Bi6VO12 (R-3) was studied in r2SCAN, where its volume of the conventional unit cell (hexagonal axes) equals 837.3 Å³ and its number of formula units Z equals 3.
Within r2SCAN, SrLi4K2Ge8Si16P24 (P4/m) is found to have a cell volume V (Z = 1) of 1210 Å³.
NiIr8MoTa2 (P3m1) was studied in r2SCAN, where its unit cell volume (12 atoms) equals 183.1 Å³.
GaPdRuZr (I-4m2) was studied in r2SCAN+D3(BJ)-ATM, where its conventional cell volume equals 125.6 Å³ and its number of formula units Z equals 2.
Within MACE-MPA-0 (machine-learned potential), Al4Ga2PdY (P4/mmm) is found to have a unit-cell volume of 148.0 Å³, a number of formula units Z of 1 and a volume per atom of 18.50 Å³.
Sr6CuRu2O12 (C2/m) was studied in r2SCAN, where its unit-cell volume (Z = 2) equals 579.2 Å³ and its volume per atom equals 13.79 Å³.
WSe3 (P1) was studied in r2SCAN+rVV10, where its unit cell volume (72 atoms) equals 1632 Å³ and its volume per atom equals 22.66 Å³.
Within rigid-ion Morse (force field), SrSnO3 (Cmcm) is found to have a unit-cell volume (Z = 4) of 266.8 Å³ and a volume per atom of 13.34 Å³.
Pd14MnSc (P4/mmm) was studied in r2SCAN, where its cell volume equals 241.6 Å³, its number of atoms in the cell equals 16 and its volume per atom equals 15.10 Å³.
Within PBE, B2 OsTi is found to have a unit cell volume (2 atoms) of 29.79 Å³.
Al2Cu3Ni2 (C2/m) was studied in HSE06, where its unit cell volume (Z = 2) equals 167.4 Å³ and its volume per atom equals 11.96 Å³.
Within MACE-MPA-0 (machine-learned potential), NiMnPt2Co4Cu4 (I4/mmm) is found to have a cell volume V (Z = 2) of 302.0 Å³.
Within HSE06, Li16Fe8GaB7O32 (C2) is found to have a cell volume (128 atoms) of 1229 Å³.
TlNaKPO4 (I-4) was studied in r2SCAN, where its cell volume V (Z = 2) equals 253.8 Å³.
Within PET-OMat-S (machine-learned potential), LiW2O4 (Fd-3m) is found to have a conventional cell volume of 732.4 Å³ and a number of formula units Z of 8.
Ga2AuZnBa (Imm2) was studied in r2SCAN+SOC, where its unit cell volume equals 222.8 Å³, its number of atoms in the cell equals 10 and its volume per atom equals 22.28 Å³.
Within r2SCAN, C15 Laves phase Rh2Ce is found to have a volume of the conventional unit cell of 432.0 Å³ and a number of formula units Z of 8.
Within HSE06, AlHfSc (P4/nmm) is found to have a unit cell volume (6 atoms) of 133.4 Å³.
IrPtGeSi (Pm) was studied in SevenNet-0 (machine-learned potential), where its conventional cell volume equals 126.5 Å³ and its number of atoms in the cell equals 8.
rutile HfO2 was studied in r2SCAN, where its unit-cell volume (6 atoms) equals 74.38 Å³.
Within r2SCAN+U, Y2MnCrO6 (P21/c) is found to have a unit-cell volume of 222.0 Å³, a number of formula units Z of 2 and a volume per atom of 11.10 Å³.
Within r2SCAN, SnRu4Mg2Sb (P4/mmm) is found to have a conventional cell volume (Z = 1) of 123.3 Å³.
FeInCl6 (P-1) was studied in HSE06, where its cell volume V equals 188.3 Å³ and its number of formula units Z equals 1.
Within r2SCAN, EuGd3S4 (R-3m) is found to have a unit cell volume (hexagonal axes, Z = 3) of 541.0 Å³.